Simulation summary

Within r²SCAN, CaLa₂S₄ (No. 62) is found to have a bandgap (r2SCAN, SOC not included) of 2.16 eV. In the lab, CaLa2S4 (Th3P4 type, I-43d) shows a band gap of 2.7 eV (powder).
Within r2SCAN+rVV10, C₈H₄CuN₄NiS₄ (No. 131) is found to have a modulus of the sulfur nuclear quadrupole coupling e²Qq/h of 28.4 MHz and a position of the highest-frequency peak in the sulfur NQR spectrum of 14.3 MHz.
Within r²SCAN, LaNi₂Ge₂ (No. 139) is found to have a density ρ of 7.70 g cm⁻³.
Within MGGAC, KInO₂ (No. 194) is found to have a CBM effective mass of 0.34 m_0.
BaSn(OH)₆ (No. 14) was studied in r2SCAN + SOC, where its r2SCAN+SOC band gap equals 4.50 eV.
Within r2SCAN+U, Co₂(OH)₃Br (No. 12) is found to have an average self-force constant of Co of 162 N/m, an average self-force constant of O of 390 N/m, an average self-force constant of H of 277 N/m and an average self-force constant of Br of 65 N/m.
AlYSiON glass (26.4 at.% Al, 11 at.% Y, 3.3 at.% Si, 52.8 at.% O and 6.5 at.% N) was studied in r²SCAN (remark: a learned potential made the glass), where its ε(0) equals 10.504.
Within r2SCAN with hybrid band edges, the a-Ca₀.₅Ti₀.₅O₁.₀₉N₀.₂₇/4H-SiC heterojunction (remark: a learned potential made the glass) is found to have a valence band offset (VBO, barrier for holes) of 1.516 eV.